Simulation summary

Q: What does LDA give for MgBeGe2P4 [I-4, no. 82]?
A: The volume of the unit cell is 308.5 Å³ and the number of formula units Z is 2.

Q: What does r2SCAN+rVV10 give for Cd2Sn4Se5S [Cmmm, no. 65]?
A: The volume of the conventional unit cell (24 atoms) is 609.1 Å³.

Q: What does r²SCAN give for Y3Ru2Pd [P4/mmm, no. 123]?
A: The cell volume (6 atoms) is 120.7 Å³.

Task: estimate the PET-OMAD-S (machine-learned potential) result for t-zirconia.
Answer: volume of the conventional unit cell (6 atoms) 66.50 Å³

Task: estimate the PBEsol result for Al3TaO7 [C2221, no. 20].
Answer: cell volume V 440.8 Å³ and number of atoms in the cell 44

Task: estimate the r2SCAN+rVV10 result for Cs3Y2PaS6 [C2/m, no. 12].
Answer: cell volume (24 atoms) 689.5 Å³

Task: estimate the PET-MAD-S 1.6 (machine-learned potential) result for Y3GaSe2 [C2/m].
Answer: unit cell volume 299.7 Å³ and number of formula units Z 2

Task: estimate the PET-OMat-S (machine-learned potential) result for MgHgO2 [P3m1].
Answer: unit-cell volume 60.13 Å³, number of formula units Z 1 and volume per atom 15.03 Å³

Task: estimate the PBEsol result for InGaAs2 [Cm, no. 8].
Answer: unit cell volume (24 atoms) 609.5 Å³

Task: estimate the LDA result for Sc2GeSb2S7 [P-3m1, no. 164].
Answer: unit cell volume 252.2 Å³, number of atoms in the cell 12 and volume per atom 21.01 Å³

Task: estimate the PBEsol result for B2 TaMo.
Answer: unit cell volume 32.66 Å³ and number of atoms in the cell 2

Q: What does PBEsol give for zinc blende gallium phosphide [F-43m, no. 216]?
A: The volume of the conventional unit cell (8 atoms) is 160.6 Å³.

Task: estimate the N12 result for CaIrZn [Imma, no. 74].
Answer: conventional cell volume 212.2 Å³ and number of formula units Z 4

Task: estimate the r²SCAN result for Zr3Sn [I-4].
Answer: conventional cell volume (Z = 8) 753.0 Å³

Q: What does r²SCAN give for Cu2BeGeSe4 [I-42m, no. 121]?
A: The unit cell volume (16 atoms) is 324.6 Å³.

Task: estimate the r²SCAN result for HfTiPd4Zn2 [P4/mmm, no. 123].
Answer: unit cell volume 122.9 Å³, number of atoms in the cell 8 and volume per atom 15.36 Å³

Task: estimate the SCAN result for WMnMoAl [F-43m].
Answer: unit cell volume 234.3 Å³, number of formula units Z 4 and volume per atom 14.65 Å³

Q: What does LDA give for Ti2AuCu [P4mm, no. 99]?
A: The cell volume V (4 atoms) is 58.86 Å³.

Task: estimate the r2SCAN+rVV10 result for C26H30I6N4S2 [P-1, no. 2].
Answer: unit cell volume (Z = 1) 831.0 Å³

Task: estimate the r2SCAN+rVV10 result for BaS3 [P-421m].
Answer: conventional cell volume 196.6 Å³, number of formula units Z 2 and volume per atom 24.57 Å³

Task: estimate the r²SCAN result for CaPt2GaSn [P4/nmm, no. 129].
Answer: unit cell volume (10 atoms) 205.7 Å³

Q: What does PBEsol give for Ag2FeSnS4 [Fmm2, no. 42]?
A: The conventional cell volume is 697.8 Å³ and the number of atoms in the cell is 32.

Task: estimate the optB86b-vdW result for Ti4ZnC2P [P-6m2, no. 187].
Answer: unit cell volume 104.8 Å³ and number of atoms in the cell 8

Q: What does PET-OMat-S+D3(BJ) (machine-learned potential) give for LiSbSe2 [I41/amd, no. 141]?
A: The cell volume V (16 atoms) is 351.3 Å³.